Calculations on Ag2Zn2In2TeSe5 (P1) with PBEsol yield a cell volume V of 317.7 Å³, a number of formula units Z of 1 and a volume per atom of 26.48 Å³.

Calculations on Na$_2$U$_3$F$_{12}$ (sodium uranium fluoride) (P3) with PBEsol yield a volume of the conventional unit cell of 238.7 Å³ and a number of formula units Z of 1.

With r2SCAN, we obtain for KHg2Tl2 (I4/mmm) a volume of the unit cell of 323.0 Å³ and a number of formula units Z of 2.

With PBEsol, we obtain for BaPtBiO6 (P-31m) a unit cell volume of 289.9 Å³ and a number of formula units Z of 2.

With r²SCAN+rVV10, we obtain for Cs$_2$PdBr$_4$ (cesium palladium bromide) (P4/mmm) a conventional cell volume of 285.0 Å³, a number of atoms in the cell of 7 and a volume per atom of 40.71 Å³.

With MACE-MPA-0 (machine-learned potential), we obtain for the Ta-Ir-Al compound Ta$_2$Ir$_2$Al (P4/mbm) a volume of the unit cell (Z = 2) of 170.2 Å³.

With r²SCAN+D3(BJ), we obtain for LuAsO$_4$ (P2$_1$/c) a unit cell volume of 256.1 Å³ and a number of atoms in the cell of 24.

With PBE, we obtain for CsRbF2 (P4/mmm) a cell volume V of 105.3 Å³ and a number of formula units Z of 1.

Calculations on the Y-Sc-Ni compound Y$_2$ScNi$_9$ (R$\bar{3}$m) with PBEsol yield a cell volume (hexagonal axes, Z = 3) of 485.4 Å³ and a volume per atom of 13.48 Å³.

With r2SCAN, we obtain for Li2BaTiO4 (I-42m) a cell volume (16 atoms) of 212.6 Å³ and a volume per atom of 13.29 Å³.

With PBEsol, we obtain for marcasite RuP$_2$ a volume of the conventional unit cell (Z = 2) of 85.99 Å³.

With PBEsol, we obtain for Mg3HgZn4S8 (P3m1) a cell volume (16 atoms) of 338.8 Å³.